Calculated properties

Formula & Space group & Case & Functional & Remark & Result & measured \\
\hline
ScTa4B6 & Cmmm & (010) surface, ending in B over Ta, Ta, B and B & r²SCAN & - & surface energy σ 3.29 J m⁻² & - \\
CuHoGe & No. 194 & valence-band holes & HSE & - & Seebeck coefficient α for a doping density of 1e+18/cm³ at 300 K -12 μV/K; Seebeck coefficient α for a doping density of 1e+19/cm³ at 300 K -12 μV/K; Seebeck coefficient α for a doping density of 1e+20/cm³ at 300 K -12 μV/K; Seebeck coefficient α for a doping density of 1e+21/cm³ at 300 K -8 μV/K & - \\
SnGa$_{4}$S$_{7}$ & No. 7 & - & r²SCAN & - & energy above hull (E$_{hull}$) 0.0 meV per atom; cohesion energy 3.72 eV/atom; calculated density 3.67 g/cm³; DFT+SOC formation energy -0.775 eV/atom & density = 3.757 g/cm³ (monoclinic, calculated from X-ray cell) \\
Ir$_{5}$Fe & No. 65 & - & r²SCAN & metallic, and in good metals electrons carry most of the heat & K/μ 1.71; compressional wave velocity 5.36 km s⁻¹; transverse sound velocity 3.07 km s⁻¹; mean acoustic wave velocity 3.41 km s⁻¹; Debye temp. 422 K; glass limit of κ$_{lat}$ 1.1 W/mK & - \\
CaBaSi & No. 62 & - & PET-OMAD-S (machine-learned potential) & - & V/N 31.6 A^3/atom & - \\
HfTi4In5 & P4/mmm & - & r²SCAN & - & resistivity × MFP, worst axis 57.2 ×10⁻¹⁶ Ω m² & - \\
Sn$_{3}$Co$_{2}$S$_{3}$ & No. 148 & - & r²SCAN & - & calculated derivative of the smallest direct gap with respect to ln V -2.19 eV; incompressibility K 99.4 GPa & - \\
Mo$_{3}$MgS$_{4}$ & No. 2 & - & r²SCAN+rVV10 & - & net magnetic moment μ 0.00 μB per atom & - \\